Compound, Symmetry, Theory, E_form [eV/atom]
Hg4PoS3, P-43m, r²SCAN+rVV10, -0.11